DFT results

[r2SCAN+rVV10] zinc-blende gallium arsenide in F-43m: cell volume = 180.0 Å³, number of atoms in the cell = 8, volume per atom = 22.50 Å³
[DFT (PBE)] ScTaNb2Re2 in Imm2: unit cell volume (12 atoms) = 217.5 Å³
[r2SCAN+D3] monoclinic SiH3F3·H2O in P21: conventional cell volume (20 atoms) = 228.0 Å³, volume per atom = 11.40 Å³
[r2SCAN meta-GGA] monoclinic Co2Sb5Te in C2/m: cell volume = 759.7 Å³, number of atoms in the cell = 32, volume per atom = 23.74 Å³
[PET-OMAD-S (machine-learned potential)] tetragonal W2SO5 in P4mm: cell volume (Z = 1) = 141.3 Å³
[r2SCAN meta-GGA] ScMg2TiCu4 in P4/mmm: unit-cell volume (Z = 1) = 121.4 Å³
[r2SCAN+SOC] tetragonal Nb2Zn intermetallic in P4/nmm: cell volume (6 atoms) = 102.1 Å³
[r2SCAN meta-GGA] orthorhombic PrZn3 intermetallic in Pnma: volume of the conventional unit cell (16 atoms) = 313.8 Å³